{"formula": "tetragonal MnFeGa2", "sg": "I4/mmm", "xc": "r2SCAN", "cell volume (8 atoms) [Å³]": 107.6}
{"formula": "monoclinic AgHgPS2O2", "sg": "C2", "xc": "MACE-MPA-0 (machine-learned potential)", "conventional cell volume (Z = 2) [Å³]": 288.2}
{"formula": "tetragonal rhodium(IV) oxide (RhO2)", "sg": "P42/mnm", "xc": "LDA", "cell volume (6 atoms) [Å³]": 60.24}
{"formula": "orthorhombic BaAu2P4", "sg": "Fddd", "xc": "MACE-MPA-0 (machine-learned potential)", "cell volume (56 atoms) [Å³]": 1320}
{"formula": "YCo2Ga3", "sg": "P6/mmm", "xc": "r2SCAN", "unit cell volume [Å³]": 278.5, "number of atoms in the cell": 18}
{"formula": "rhombohedral aluminium trifluoride", "xc": "PET-OMAD-S+D3(BJ) (machine-learned potential)", "volume of the unit cell (hexagonal axes, Z = 6) [Å³]": 258.2}
{"formula": "tetragonal VReB2", "sg": "I41md", "xc": "PBE", "cell volume [Å³]": 152.3, "number of atoms in the cell": 16, "volume per atom [Å³]": 9.520}
{"formula": "hexagonal lithium chloride (LiCl)", "sg": "P63/mmc", "xc": "HSE06", "unit cell volume (4 atoms) [Å³]": 78.84}
{"formula": "orthorhombic PbSi2C3", "sg": "Imm2", "xc": "PBEsol+D3(BJ)", "volume of the conventional unit cell [Å³]": 147.5, "number of atoms in the cell": 12}
{"formula": "Sc3As", "sg": "Pnma", "xc": "r2SCAN", "conventional cell volume [Å³]": 348.2, "number of atoms in the cell": 16}
{"formula": "hexagonal BaMg3S4", "sg": "P63/mmc", "xc": "optB88-vdW", "unit cell volume [Å³]": 341.8, "number of formula units Z": 2}
{"formula": "YInSc2N4", "sg": "Pmm2", "xc": "LDA", "unit cell volume [Å³]": 96.43, "number of atoms in the cell": 8}